{"formula": "γ2-Cr5Al8", "xc": "DFT (r2SCAN)", "B0 [GPa]": 92}
{"formula": "TiMoSe2S2", "sg": "P3m1", "xc": "r2SCAN+rVV10", "B0 [GPa]": 46}
{"formula": "Y2RhIr", "sg": "P4/mmm", "xc": "DFT (r2SCAN)", "B0 [GPa]": 128}
{"formula": "ordered Ti0.5Zr0.5WC2", "sg": "P2/m", "xc": "PET-OMAD-S (machine-learned potential)", "B0 [GPa]": 290}
{"formula": "Co2RuIr2", "sg": "P-3m1", "xc": "DFT (r2SCAN)", "B0 [GPa]": 292}
{"formula": "Mo4Al", "sg": "I4/m", "xc": "DFT (r2SCAN)", "B0 [GPa]": 233}
{"formula": "Ge2O3", "sg": "R-3", "xc": "rVV10", "B0 [GPa]": 49}
{"formula": "Sr2P4O12·6H2O", "sg": "P-1", "xc": "DFT (r2SCAN)", "B0 [GPa]": 43}
{"formula": "FeGa2Al6", "sg": "P-62m", "xc": "HSE12s", "remark": "doubtful: it relaxed to a cell whose proportions differ from the given one's by over 8%", "B0 [GPa]": 73}
{"formula": "beta-TeO2", "sg": "Pbca", "xc": "r2SCAN+rVV10", "B0 [GPa]": 35, "experiment": "bulk modulus 51.3 GPa (orthorhombic)"}
{"formula": "SrIrSi3", "sg": "I4mm", "xc": "DFT (r2SCAN)", "B0 [GPa]": 112}
{"formula": "Nb2NiAs", "sg": "P21/m", "xc": "DFT (r2SCAN)", "B0 [GPa]": 206}
{"formula": "TaAuZn2", "sg": "P4/mmm", "xc": "DFT (r2SCAN)", "B0 [GPa]": 154}
{"formula": "C11b WSi2", "xc": "DFT (r2SCAN)", "B0 [GPa]": 235, "experiment": "bulk modulus 222 GPa"}
{"formula": "Mg5ZrPd4", "sg": "P4/mmm", "xc": "DFT (r2SCAN)", "B0 [GPa]": 91}
{"formula": "RhPt2", "sg": "Immm", "xc": "DFT (r2SCAN)", "B0 [GPa]": 247}
{"formula": "Ba2MgIn6", "sg": "P-3m1", "xc": "DFT (r2SCAN)", "B0 [GPa]": 38}
{"formula": "SrSnHf2O6", "sg": "R3", "xc": "DFT (r2SCAN)", "B0 [GPa]": 74}
{"formula": "Ca2PtAl3", "sg": "R-3m", "xc": "DFT (r2SCAN)", "B0 [GPa]": 83}
{"formula": "BaMgAg2Al", "sg": "I-4m2", "xc": "PET-MAD-S 1.6 (machine-learned potential)", "B0 [GPa]": 47}
{"formula": "FeNi5", "sg": "P4/mmm", "xc": "EAM (force field)", "B0 [GPa]": 218}
{"formula": "Li4Ca3Si2N6", "sg": "C2/m", "xc": "DFT (r2SCAN)", "B0 [GPa]": 107}
{"formula": "FeAl2TeO8", "sg": "Cmmm", "xc": "r2SCAN+U", "B0 [GPa]": 225}
{"formula": "LiPN2", "sg": "Pna21", "xc": "DFT (r2SCAN)", "B0 [GPa]": 142}